At the r2SCAN level, Ca2Pd5Si3 in Ibam shows a Bader volume averaged over Ca sites of 13.4 Å3, a Bader volume averaged over Pd sites of 21.8 Å3 and a Bader volume averaged over Si sites of 14.7 Å3.
According to r²SCAN+rVV10, Tl2PoCl6 in P21/c has a Bader volume averaged over Tl sites of 31.2 Å3, a Bader volume averaged over Po sites of 18.1 Å3 and a Bader volume averaged over Cl sites of 30.1 Å3.